Simulation summary

Within r2SCAN, AmBa2Cu2O7Tl in Pmm2, #25 is found to have a heat of formation of -1.97 eV per atom. FeO8V3 in C2, #5 was studied in r2SCAN+U, where its n(Fe 3d) per atom summed over filled states equals 5.7, its barycentre of the filled part of the Fe 3d band referenced to the valence band edge Ev equals -7.27 eV, its n(V 3d) per atom summed over filled states equals 3.0, its barycentre of the filled part of the V 3d band referenced to the valence band edge Ev equals -5.03 eV, its n(O 2p) per atom summed over filled states equals 4.9 and its barycentre of the filled part of the O 2p band referenced to the valence band edge Ev equals -4.72 eV. Within r2SCAN, a random substitutional alloy of Ta0.25Y0.75B2 in P6/mmm, #191 is found to have an average Ta–B nearest-neighbor distance of 2.59 angstrom and an average Y–B nearest-neighbor distance of 2.65 angstrom. Within r2SCAN, CuAu3Al2 in C2/m is found to have a volumetric mass density of 12.3 g/cm3.